{"compound": "Cd₂SeS", "space_group": "P4̄m2", "system": "electrons", "method": "HSE06 + SOC", "Seebeck coefficient α for a doping density of 1e+18/cm³ at 600 K [μV K⁻¹]": -335, "Seebeck coefficient α for a doping density of 1e+19/cm³ at 600 K [μV K⁻¹]": -155, "Seebeck coefficient α for a doping density of 1e+20/cm³ at 600 K [μV K⁻¹]": -48}
{"compound": "ScFeAl", "space_group": "Imma", "method": "r²SCAN", "ħω_p [eV]": 3.73, "rms band velocity at the Fermi level [×10⁵ m/s]": 3.44, "interconnect figure of merit ρλ [×10⁻¹⁶ Ω m²]": 15.0, "min. plasma freq. [eV]": 3.10, "maximum plasma energy ħω_p [eV]": 4.01, "ρ × λ (best axis) [×10⁻¹⁶ Ω m²]": 13.1}